Calculated properties

| compound | symmetry | case | theory | result |
|---|---|---|---|---|
| Si2 Zr1 | Cmcm, no. 63 | under uniaxial strain of +1.5% in the [100] direction | WC | density of states within about 0.2 eV of the Fermi level 0.271 states/eV per atom |
| EuCl2·2H2O | C2/c | - | r²SCAN+rVV10 shifted to the HSE06 gap | refractive index at long wavelengths 1.69; electronic permittivity 2.85; refractive index at 589 nm 1.71; birefringence at long wavelengths 0.050; birefringence at 589 nm 0.052; Abbe number 40 |